Computed values

alpha-nickel(II) sulfide by PBE → local spin moment on Ni 0.00 μ_B [lab value: ordered moment 1.7 μB (NiAs type, for Ni, low-temperature phase, approximate)]
rhombohedral nickel subsulfide by r2SCAN+rVV10 → local spin moment on Ni 0.00 μ_B
Heusler Ni2ZrAl by vdW-DF2 → local spin moment on Ni 0.00 μ_B